* Bi2(AsO5)(OH) (space group Cm): r²SCAN mean electron mass 0.37 m_e
* Rb3Cd2Br7 (space group I4/mmm): r²SCAN+rVV10 mean electron mass 0.40 m_e
* Rb2Sc2F4Br3Cl (space group I4mm): GGA-PBEsol (remark: doubtful) mean electron mass 1.64 m_e
* Rb2CuBr7 (space group I4/mmm): MS-PBEl mean electron mass 0.40 m_e
* FrRbH2Cl4 (space group I422): r²SCAN+rVV10 mean electron mass 0.42 m_e
* Ba2FeN2 (space group C2/m): r²SCAN mean electron mass 0.60 m_e
* Cs2HfCl2I4 (space group C2/m): r²SCAN+D3(BJ) (remark: doubtful) mean electron mass 1.54 m_e
* Li6BiP (space group R-3m): r²SCAN mean electron mass 0.38 m_e
* B4PAsSb2 (space group Pmm2): r²SCAN+D4 mean electron mass 0.33 m_e
* Ba2Sr2AgAuO4F2 (space group Cm), 2:2 superlattice: HISS+SOC (remark: doubtful) mean electron mass 0.81 m_e
* LiAuO2 (space group C2/m): r²SCAN mean electron mass 0.63 m_e
* C5H8N4O2 (space group Pca21): r²SCAN+rVV10 mean electron mass 13.00 m_e
* C38H30N2O2 (space group P-1): r²SCAN+rVV10 mean electron mass 14.00 m_e
* CsGdCr2O8 (space group P-3m1): r²SCAN mean electron mass 2.20 m_e
* K2IrO4 (space group C2/m): r²SCAN mean electron mass 4.40 m_e
* Ba2Ca2As2O (space group I4/mmm): MS-PBEl mean electron mass 0.24 m_e
* TlAg(SO4)2 (space group C2/m): r²SCAN mean electron mass 0.75 m_e
* LaYV2O8 (space group I-4m2): r²SCAN mean electron mass 1.30 m_e
* SnB2O3F2 (space group P31m): GGA-PBEsol mean electron mass 1.10 m_e
* NaCuThS3 (space group Cmcm): r²SCAN mean electron mass 1.20 m_e
* BaCaGeS4 (space group P21/m), under uniaxial strain of -3% in the [100] direction: r²SCAN mean electron mass 0.87 m_e
* Al4SbAs3 (space group P-43m): r²SCAN+rVV10 mean electron mass 0.23 m_e
* HgAtF (space group P-1): r²SCAN+rVV10 mean electron mass 0.20 m_e
* Fr5KH6 (space group C2/m): r²SCAN+rVV10 mean electron mass 0.43 m_e
* AuFeFBr3 (space group P1): rev-vdW-DF2 (remark: doubtful) mean electron mass 8.02 m_e
* LaYTl2S4 (space group P2/m): GGA-PBEsol mean electron mass 1.28 m_e
* Rb2Zn2Se2S (space group C2/m): r²SCAN+rVV10 mean electron mass 0.25 m_e
* C6H5N3O (space group P21/c): r²SCAN+rVV10 mean electron mass 2.50 m_e
* Fe2RhCl8 (space group Cm): r²SCAN+U+rVV10 mean electron mass 36.00 m_e
* RaMn(SO4)2 (space group C2/m): r²SCAN+U mean electron mass 0.53 m_e
* Zn2MnWN4 (space group I-42m): r²SCAN mean electron mass 0.74 m_e
* PbSn4Te5 (space group C2/m): GAM (remark: doubtful: the gap is so narrow that the bands may be inverted) mean electron mass 0.12 m_e